First-principles data

- cadmium metasilicate [R32, no. 155]: DFT (PBE) volume of the conventional unit cell (hexagonal axes, 30 atoms) 318.0 Å³
- Cs5I3Br2 [C2/m, no. 12]: r2SCAN+rVV10 volume of the unit cell 1049 Å³, number of atoms in the cell 20, volume per atom 52.43 Å³
- Nb3Te [Pm-3n, no. 223]: AM05 unit cell volume (Z = 2) 144.2 Å³
- Y2AlCo3 [R-3m]: DFT (PBEsol) volume of the unit cell (hexagonal axes, Z = 3) 276.2 Å³
- Rb2CuVSe4 [Fddd, no. 70]: r2SCAN+rVV10 volume of the unit cell (64 atoms) 1835 Å³
- rock-salt SrO [Fm-3m]: PET-OMAD-S (machine-learned potential) unit cell volume 134.6 Å³, number of formula units Z 4
- Al2Ga2TeSeS2 [Cm]: rev-vdW-DF2 cell volume V (16 atoms) 398.9 Å³
- K2MgCoH6 [P-3m1, no. 164]: r2SCAN+rVV10 conventional cell volume (Z = 1) 136.0 Å³, volume per atom 13.60 Å³
- NaBaSb [P-62m, no. 189]: r2SCAN meta-GGA unit-cell volume (9 atoms) 319.9 Å³, volume per atom 35.54 Å³
- CdY [Pm-3m, no. 221]: DFT (PBEsol) unit cell volume (2 atoms) 50.27 Å³
- Ba4GeP4 [P-43n, no. 218]: r2SCAN+rVV10 volume of the unit cell 2246 Å³, number of formula units Z 8, volume per atom 31.20 Å³
- Ca3AuN [Pm-3m]: PET-MAD-S 1.6 (machine-learned potential) cell volume V 110.8 Å³, number of formula units Z 1
- TaTiPtSe6 [Cm, no. 8]: r2SCAN+rVV10 volume of the conventional unit cell (18 atoms) 406.6 Å³
- rock-salt YAs [Fm-3m]: DFT (PBEsol) unit cell volume (Z = 4) 189.7 Å³
- zirconia [C2/m, no. 12]: HSE06 hybrid DFT volume of the conventional unit cell 354.0 Å³, number of formula units Z 8
- BaIrO5 [P-1, no. 2]: MACE-MPA-0 (machine-learned potential) unit-cell volume 215.8 Å³, number of formula units Z 2, volume per atom 15.41 Å³